r²SCAN run on YMgGa6 in #123 finished: unit cell volume (8 atoms) = 159.0 Å³, volume per atom = 19.88 Å³
r²SCAN+U run on Ni2Rh2O5 in #15 finished: cell volume = 360.7 Å³, number of formula units Z = 4, volume per atom = 10.02 Å³
GFN1-xTB (tight binding) run on TiSe in P-6m2 finished: unit-cell volume (Z = 1) = 35.95 Å³
r²SCAN run on Au3Hg in #194 finished: unit cell volume (8 atoms) = 146.9 Å³, volume per atom = 18.36 Å³
GGA-PBEsol run on Ba4IrS6 in #167 finished: unit cell volume (hexagonal axes, Z = 6) = 1708 Å³
r²SCAN run on SrZr4N6 in #10 finished: unit-cell volume (11 atoms) = 162.6 Å³
r²SCAN run on Fe7Mn3PdNi3 in #99 (remark: doubtful) finished: unit-cell volume = 174.7 Å³, number of atoms in the cell = 14
r²SCAN run on Sc4IrZnGa2 in R-3m finished: cell volume V (hexagonal axes, 24 atoms) = 432.0 Å³, volume per atom = 18.00 Å³